Within r²SCAN+U, Ba2FeO3 [Pnma, no. 62] is found to have a cell volume of 419.0 Å³ and a number of atoms in the cell of 24.
HfTiO4 [P4/nbm] was studied in PET-OMAD-S (machine-learned potential), where its cell volume (12 atoms) equals 122.9 Å³ and its volume per atom equals 10.24 Å³.
Ti6InGa [P-6m2] was studied in GGA-PBEsol, where its cell volume equals 133.0 Å³ and its number of formula units Z equals 1.
Within r²SCAN+D3(BJ), hcp Ar [P63/mmc, no. 194] is found to have a cell volume of 74.26 Å³, a number of atoms in the cell of 2 and a volume per atom of 37.13 Å³.
Within PBE+U, SeVO4F [C2/c] is found to have a cell volume (Z = 4) of 386.1 Å³.
Within r²SCAN, ordered Cd0.25Hg0.25Zn0.5Se0.125S0.875 [Pm, no. 6] is found to have a cell volume (16 atoms) of 367.1 Å³ and a volume per atom of 22.94 Å³.
NbCu3 [Fm-3m] was studied in PET-MAD-S 1.6 (machine-learned potential), where its cell volume equals 210.8 Å³ and its number of formula units Z equals 4.
Within r²SCAN, Na3CuSe2 [R-3c, no. 167] is found to have a cell volume (hexagonal axes) of 896.0 Å³ and a number of atoms in the cell of 36.
WO3 [P-421m, no. 113] was studied in r²SCAN, where its cell volume (Z = 4) equals 224.3 Å³.
Mg2Zn2Mo5N9 [P-6m2, no. 187] was studied in r²SCAN, where its cell volume equals 175.7 Å³ and its number of formula units Z equals 1.
Within r²SCAN, Nb [Fddd, no. 70] is found to have a cell volume (8 atoms) of 146.4 Å³ and a volume per atom of 18.30 Å³.
Al5BiP4 [I-4, no. 82] was studied in r²SCAN+rVV10, where its cell volume (Z = 2) equals 444.8 Å³.
Within GGA-PBEsol, MgTiAuZn [F-43m] is found to have a cell volume of 259.2 Å³ and a number of formula units Z of 4.
Within HSE, Ca2HfZrSbP3 [Pm] is found to have a cell volume (8 atoms) of 181.7 Å³.
MgLaSn [I4/mmm, no. 139] was studied in GGA-PBEsol, where its cell volume equals 335.1 Å³, its number of formula units Z equals 4 and its volume per atom equals 27.92 Å³.
MgCN2 [R-3m, no. 166] was studied in OFR2, where its cell volume (hexagonal axes) equals 128.9 Å³, its number of atoms in the cell equals 12 and its volume per atom equals 10.74 Å³.
Co3Ge [P4/mmm, no. 123] was studied in r²SCAN, where its cell volume equals 46.16 Å³ and its number of formula units Z equals 1.
β-Nb3Br8 was studied in vdW-DF-cx, where its cell volume (hexagonal axes, 66 atoms) equals 1663 Å³ and its volume per atom equals 25.20 Å³.
Within r²SCAN, CaYCrNbO6 [Pc, no. 7] is found to have a cell volume of 231.4 Å³, a number of atoms in the cell of 20 and a volume per atom of 11.57 Å³.
Pt5Be3 [P4/mmm, no. 123] was studied in r²SCAN, where its cell volume equals 98.64 Å³, its number of formula units Z equals 1 and its volume per atom equals 12.33 Å³.
C15 ZrCr2 [Fd-3m] was studied in LAK, where its cell volume equals 436.3 Å³ and its number of formula units Z equals 8.
Within r²SCAN, H6InGaN2F6 [Cm, no. 8] is found to have a cell volume of 315.8 Å³, a number of formula units Z of 2 and a volume per atom of 9.867 Å³.
LaZnSn [P63/mmc] was studied in rev-vdW-DF2, where its cell volume equals 310.8 Å³ and its number of formula units Z equals 4.
Within r²SCAN, Mg4Ir7Sb6 [Im-3m, no. 229] is found to have a cell volume (Z = 2) of 619.1 Å³.